First-principles data

[PBEsol+D3(BJ)] cadmium indium telluride CdIn2Te4 (I4/m): minimum optical phonon frequency ω_min at the Γ point (imaginary modes negative) = 36.12 cm^-1
[r2SCAN] ordered Ga0.75Al0.25P (P-4m2): minimum optical phonon frequency ω_min at the Γ point (imaginary modes negative) = 92.23 cm^-1, directionally averaged lattice thermal conductivity κL at 300 K = 52.10 W m⁻¹ K⁻¹, phonon thermal conductivity κph in the plane normal to c at 300 K = 55.49 W m⁻¹ K⁻¹, lattice thermal conductivity κL along c at 300 K = 45.31 W m⁻¹ K⁻¹, average κL at 300 K (isotopically pure) = 54.09 W m⁻¹ K⁻¹
[r2SCAN] HgZn2SeTe2 (Imm2), -0.5% uniaxial deformation along [010]: minimum optical phonon frequency ω_min at the Γ point (imaginary modes negative) = 26.87 cm^-1
[r²SCAN+D3(BJ)] CuCN (R3m) (remark: doubtful: it relaxed to a cell whose proportions differ from the given one's by over 8%): minimum optical phonon frequency ω_min at the Γ point (imaginary modes negative) = 171.5 cm^-1
[HISS] zinc chromium fluoride ZnCrF6 (R-3): minimum optical phonon frequency ω_min at the Γ point (imaginary modes negative) = 88.71 cm^-1
[PET-OMAD-S (machine-learned potential)] strontium calcium ruthenium germanide SrCaRu2Ge2 (P4mm): minimum optical phonon frequency ω_min at the Γ point (imaginary modes negative) = 108.4 cm^-1
[PET-OMAD-S (machine-learned potential)] Al2Se2Te (I41md): minimum optical phonon frequency ω_min at the Γ point (imaginary modes negative) = 47.47 cm^-1
[rVV10] TaWSe3S (Pm): minimum optical phonon frequency ω_min at the Γ point (imaginary modes negative) = 61.45 cm^-1
[PBEsol] Cd2MgHg2ZnS6 (Cm): minimum optical phonon frequency ω_min at the Γ point (imaginary modes negative) = 25.81 cm^-1
[PET-OMat-S (machine-learned potential)] BiInSb2Te6 (Imm2): minimum optical phonon frequency ω_min at the Γ point (imaginary modes negative) = 15.58 cm^-1
[HSE06] CaPbScIn intermetallic (F-43m): minimum optical phonon frequency ω_min at the Γ point (imaginary modes negative) = 95.67 cm^-1
[r2SCAN] MgAg2Cu intermetallic (I4/mmm), under biaxial strain of -1.2% in the (110) plane: minimum optical phonon frequency ω_min at the Γ point (imaginary modes negative) = 92.57 cm^-1
[AM05] chalcopyrite CuInS2: minimum optical phonon frequency ω_min at the Γ point (imaginary modes negative) = 73.03 cm^-1
[r2SCAN] wurtzite-kesterite Cu2ZnSiS4, -1% uniaxial deformation along [100]: minimum optical phonon frequency ω_min at the Γ point (imaginary modes negative) = 69.22 cm^-1, mean high-frequency relative permittivity = 6.740, long-wavelength refractive index n∞ averaged over polarisation directions = 2.596
[PET-OMat-S (machine-learned potential)] MgAg2Al2 intermetallic (C2/m), at a pressure of 4.5 GPa: minimum optical phonon frequency ω_min at the Γ point (imaginary modes negative) = 63.72 cm^-1
[rev-vdW-DF2] Li2GeSe3 (Imm2): minimum optical phonon frequency ω_min at the Γ point (imaginary modes negative) = 44.62 cm^-1
[r2SCAN] lutetium silver oxide Lu3AgO6 (P-1): minimum optical phonon frequency ω_min at the Γ point (imaginary modes negative) = 90.35 cm^-1
[r2SCAN] SrLa2S2F4 (I4/mmm): minimum optical phonon frequency ω_min at the Γ point (imaginary modes negative) = 73.18 cm^-1
[r²SCAN+D3(BJ)] N3Cl (Cmc21), at a pressure of 4 GPa: minimum optical phonon frequency ω_min at the Γ point (imaginary modes negative) = 93.49 cm^-1
[r2SCAN] Nb5Si (Cmmm): minimum optical phonon frequency ω_min at the Γ point (imaginary modes negative) = 97.85 cm^-1
[PBEsol] Al5N2P2As (R3m), -3% uniaxial deformation along [1-100]: minimum optical phonon frequency ω_min at the Γ point (imaginary modes negative) = 46.53 cm^-1
[PBEsol] Ba3SeO6 (R-3): minimum optical phonon frequency ω_min at the Γ point (imaginary modes negative) = 61.55 cm^-1, mean high-frequency relative permittivity = 4.349, directionally averaged lattice thermal conductivity κL at 300 K = 1.022 W m⁻¹ K⁻¹, phonon thermal conductivity κph in the plane normal to c at 300 K = 1.019 W m⁻¹ K⁻¹, lattice thermal conductivity κL along c at 300 K = 1.027 W m⁻¹ K⁻¹, average κL at 300 K (isotopically pure) = 1.025 W m⁻¹ K⁻¹
[PBEsol] Mo3GaC2 (P63/mmc): minimum optical phonon frequency ω_min at the Γ point (imaginary modes negative) = 54.16 cm^-1
[PET-OMAD-S (machine-learned potential)] CaIr2SiPb (I4mm), lattice parameters set to CaIr2SiGe values: minimum optical phonon frequency ω_min at the Γ point (imaginary modes negative) = 92.97 cm^-1
[r2SCAN] lead silver sulfide PbAg2S2 (P-3m1): minimum optical phonon frequency ω_min at the Γ point (imaginary modes negative) = 41.85 cm^-1
[PBEsol] calcium iron oxide Ca2FeO3 (P-3m1): minimum optical phonon frequency ω_min at the Γ point (imaginary modes negative) = 121.4 cm^-1
[HSE06] ordered GaP0.8Sb0.2 (Imm2), under biaxial strain of +1% in the (100) plane: minimum optical phonon frequency ω_min at the Γ point (imaginary modes negative) = 64.94 cm^-1
[PET-OMat-S (machine-learned potential)] ZrGe2C3 (Imm2): minimum optical phonon frequency ω_min at the Γ point (imaginary modes negative) = 125.4 cm^-1
[rigid-ion Morse (force field)] NiAs-type BaO (P63/mmc), -2% biaxial strain in the (10-10) plane: minimum optical phonon frequency ω_min at the Γ point (imaginary modes negative) = 88.35 cm^-1
[HSE06] Pb4ZnS4Se (R3m): minimum optical phonon frequency ω_min at the Γ point (imaginary modes negative) = -40.15 cm^-1
[PET-OMat-S (machine-learned potential)] CdGeN2 (R-3m): minimum optical phonon frequency ω_min at the Γ point (imaginary modes negative) = -90.26 cm^-1
[SevenNet-l3i5 (machine-learned potential)] cesium europium sulfide CsEuS2 (P63/mmc): minimum optical phonon frequency ω_min at the Γ point (imaginary modes negative) = 30.38 cm^-1